First-principles data

| formula | symmetry | theory | result |
|---|---|---|---|
| Y5SbS4 | Immm | r²SCAN | ρλ product along the least favorable axis 22.3 ×10⁻¹⁶ Ω m² |
| beta1-NiZn | P4/mmm | r²SCAN | ρλ product along the least favorable axis 12.8 ×10⁻¹⁶ Ω m² |
| LaIr2Si | Cmcm | r²SCAN | ρλ product along the least favorable axis 38.6 ×10⁻¹⁶ Ω m² |
| Mn4Au2CN | P-3m1 | r²SCAN | ρλ product along the least favorable axis 39.2 ×10⁻¹⁶ Ω m² |
| Sr2ScZrAs4 | P2/m | r2SCAN+rVV10 | ρλ product along the least favorable axis 52.6 ×10⁻¹⁶ Ω m² |
| Sc6O2N | R-3 | r²SCAN | ρλ product along the least favorable axis 54.4 ×10⁻¹⁶ Ω m² |
| Zr3PdPt2Al3 | P-62m | r²SCAN | ρλ product along the least favorable axis 297 ×10⁻¹⁶ Ω m² |
| Ba6PdSb2 | P-62m | r2SCAN+rVV10 | ρλ product along the least favorable axis 43.9 ×10⁻¹⁶ Ω m²; degree of spin polarization of the current 12 % |
| MgZr6Rh5 | Immm | r²SCAN | ρλ product along the least favorable axis 22.6 ×10⁻¹⁶ Ω m² |
| TbB2C2 | P4/mbm | r²SCAN | ρλ product along the least favorable axis 15.5 ×10⁻¹⁶ Ω m² |
| YPd3Sn2 | P63/mmc | r²SCAN | ρλ product along the least favorable axis 13.4 ×10⁻¹⁶ Ω m² |
| Mg2AgZn | P4/mmm | r²SCAN | ρλ product along the least favorable axis 10.6 ×10⁻¹⁶ Ω m² |